{"formula": "Rh2CoSb", "sg": "I4/mmm", "xc": "HSE06", "magnetic moment per formula unit [μB]": 2.45}
{"formula": "RhIr8", "sg": "I4/mmm", "xc": "r2SCAN", "total spin moment per formula unit [μB]": 0.00}